Computed values

| compound | symmetry | case | method | remark | result |
|---|---|---|---|---|---|
| BaCa2YAu4 | R-3m, no. 166 | - | r2SCAN | - | CIE 1976 lightness 77; a* -5; yellowness (b*) 21; colour coordinate C* (CIELAB) 21 |
| K2ZrSnTe4 | P2/c | (10-1) surface | r²SCAN+rVV10 | - | γ_surf 0.30 J m-2 |
| KNaLaTaO5 | P4/nmm, no. 129 | - | r2SCAN | - | highest longitudinal-optic (LO) polar mode frequency 856 cm-1 |
| LaV2O6(IO3) | Pbcm, no. 57 | lanthanum-on-vanadium antisite (La_{V}), site 4c at 0.47 0.25 0 | r²SCAN with HSE06 band edges | - | unpaired electron count at charge +2 0.00; unpaired electron count at charge +1 1; unpaired electron count at charge 0 0.00; unpaired electron count at charge -2 0.00 |
| AlVTe2O8 | P2_1/c, no. 14 | - | HSE06+D3 | - | enthalpy of formation -1.85 eV atom⁻¹ |
| Li2CuTaTe2S2 | Cmm2, no. 35 | - | HSE06 | - | calculated smallest valence-to-conduction band separation at the same k-point 2.81 eV; calculated fundamental gap including spin–orbit effects 2.40 eV; crystal density 4.13 g/cm^3; E_hull (compound itself excluded from the hull) 78 meV atom⁻¹ |
| ordered In0.125Al0.875N | Cm, no. 8 | indium-on-aluminum antisite (InAl), site 2a at 0.09 0 0.67, in equilibrium with the phases into which the crystal would decompose | r²SCAN with HSE06 band edges | - | ΔEf(q = 0) with the Fermi energy at the VBM 0.28 eV; ΔEf(q = -1) with the Fermi energy at the VBM 5.49 eV |
| CaPmReN4 | P2_1/m, no. 11 | - | r2SCAN | 4f levels left out | hull distance 0.0 meV atom⁻¹; crystal density 5.45 g/cm^3; formation energy with SOC -1.026 eV atom⁻¹ |
| Fr2NaGaP2 | Ibam, no. 72 | - | r²SCAN+rVV10 | - | shortest Ga–P bond length 2.46 Å; shortest Na–P bond length 2.90 Å; shortest Fr–P bond length 3.50 Å |
| Nb2Pt9Al | P4/mmm, no. 123 | - | r2SCAN | - | density of states at the Fermi level with spin-orbit coupling 0.64 per eV per atom; atomisation energy per atom including spin-orbit effects 5.87 eV atom⁻¹ |
| Fe6Ge2P | P-62m, no. 189 | neutral germanium vacancy (VGe), 27-atom cell | HSE06 | - | DOS near EF (about ±0.4 eV) 0.351 states/eV per atom; electron spin polarization in an energy window around EF -14.11 %; net spin magnetisation per cell 44.28 μB; largest atomic spin magnetic moment 3.011 μB |
| CaCo2Ga3 | Cmcm, no. 63 | - | r2SCAN | - | rms vibrational amplitude of calcium along a single axis at T = 298 K 0.110 Å; rms vibrational amplitude of cobalt along a single axis at T = 298 K 0.077 Å; rms vibrational amplitude of gallium along a single axis at T = 298 K 0.087 Å |
| HoRh3B2 | P6/mmm, no. 191 | - | r2SCAN | - | volume-specific absorption cross-section σ_abs/V of a small sphere in H₂O (400–700 nm) 18 μm²/μm³; volume-specific absorption cross-section σ_abs/V of a small sphere in H₂O (700–1350 nm) 3.8 μm²/μm³ |
| ZrTiTe3 | P2_1/m, no. 11 | (010) surface plane, 3.8 Å film | PBEsol | - | γ_surf 0.62 J m-2 |
| Ag3Pb4F12 | Im-3, no. 204 | - | HSE06 | - | maximum absolute local magnetic moment on Ag (atomic-sphere integration) 0.18 μB |
| bismuth disulfide (BiS2) | C2/m, no. 12 | hydrogen interstitial (H_{i}), in the growth that favours it most | r²SCAN+rVV10 with HSE06 band edges | - | ΔEf(q = +1) with the Fermi energy at the VBM 0.37 eV; ΔEf(q = -1) with the Fermi energy at the VBM 2.85 eV |